First-principles data

Task: estimate the r2SCAN meta-GGA result for Ti2SiC (space group P63/mmc).
Answer: energy above the convex hull 34 meV atom⁻¹, E_coh per atom 6.27 eV/atom, DOS at E_F 0.36 per eV per atom, bare Sommerfeld coefficient 3.36 mJ/(mol K²) and theoretical density 4.39 g/cm^3

Q: What does r2SCAN meta-GGA give for tetragonal RuSc2La (space group #123)?
A: The energy above the convex hull is 41 meV atom⁻¹, the E_coh per atom is 4.91 eV/atom, the DOS at E_F is 0.81 per eV per atom, the bare Sommerfeld coefficient is 7.60 mJ/(mol K²) and the theoretical density is 5.79 g/cm^3.

Task: estimate the r2SCAN meta-GGA result for monoclinic IrRh5 (space group #12).
Answer: energy above the convex hull 2 meV atom⁻¹, E_coh per atom 5.73 eV/atom, DOS at E_F 1.16 per eV per atom, bare Sommerfeld coefficient 16.38 mJ/(mol K²), theoretical density 14.18 g/cm^3 and SOC-corrected formation energy -0.021 eV/atom

Task: estimate the r2SCAN meta-GGA result for trigonal ZnCuPt (space group #156).
Answer: energy above the convex hull 86 meV atom⁻¹, E_coh per atom 4.03 eV/atom, DOS at E_F 0.24 per eV per atom, bare Sommerfeld coefficient 1.71 mJ/(mol K²), theoretical density 13.38 g/cm^3 and SOC-corrected formation energy -0.329 eV/atom

Q: What does r2SCAN meta-GGA give for orthorhombic Nb3Ta2B6 (space group #65)?
A: The energy above the convex hull is 5 meV atom⁻¹, the E_coh per atom is 7.43 eV/atom, the DOS at E_F is 0.26 per eV per atom, the bare Sommerfeld coefficient is 6.6 mJ/(mol K²), the theoretical density is 9.92 g/cm^3 and the SOC-corrected formation energy is -0.849 eV/atom.

Task: estimate the r2SCAN meta-GGA result for tetragonal Ga3ZnBa2Ge4 (space group #115).
Answer: energy above the convex hull 57 meV atom⁻¹, E_coh per atom 3.38 eV/atom, DOS at E_F 0.22 per eV per atom, bare Sommerfeld coefficient 5.3 mJ/(mol K²) and theoretical density 6.17 g/cm^3

Task: estimate the r2SCAN meta-GGA result for Nb3NiAl3Si2 (space group P-62m).
Answer: energy above the convex hull 61 meV atom⁻¹, E_coh per atom 5.47 eV/atom, DOS at E_F 0.19 per eV per atom, bare Sommerfeld coefficient 4.05 mJ/(mol K²) and theoretical density 5.99 g/cm^3

Task: estimate the r2SCAN meta-GGA result for monoclinic Bi2Rh3As2 (space group #14).
Answer: energy above the convex hull 81 meV atom⁻¹, E_coh per atom 4.14 eV/atom, DOS at E_F 0.61 per eV per atom, bare Sommerfeld coefficient 10.08 mJ/(mol K²), theoretical density 10.28 g/cm^3 and SOC-corrected formation energy -0.302 eV/atom

Task: estimate the r2SCAN meta-GGA result for rhombohedral Ti3NiCu2S8 (space group #166).
Answer: energy above the convex hull 0.0 meV atom⁻¹, E_coh per atom 4.72 eV/atom, DOS at E_F 0.08 per eV per atom, bare Sommerfeld coefficient 2.5 mJ/(mol K²) and theoretical density 3.96 g/cm^3

Task: estimate the r2SCAN meta-GGA result for tetragonal Ni2SrP4 (space group #139).
Answer: energy above the convex hull 0.0 meV atom⁻¹, E_coh per atom 4.25 eV/atom, DOS at E_F 0.30 per eV per atom, bare Sommerfeld coefficient 4.97 mJ/(mol K²) and theoretical density 4.62 g/cm^3

Q: What does r2SCAN meta-GGA give for Zr3CuAu2Al3 (space group P-62m)?
A: The energy above the convex hull is 3 meV atom⁻¹, the E_coh per atom is 4.90 eV/atom, the DOS at E_F is 0.37 per eV per atom, the bare Sommerfeld coefficient is 7.83 mJ/(mol K²), the theoretical density is 8.36 g/cm^3 and the SOC-corrected formation energy is -0.646 eV/atom.

Task: estimate the r2SCAN+U+rVV10 result for triclinic CoO2F4 (space group #2).
Answer: energy above the convex hull 0.0 meV atom⁻¹, DOS at E_F 0.19 per eV per atom, bare Sommerfeld coefficient 3.22 mJ/(mol K²) and theoretical density 3.22 g/cm^3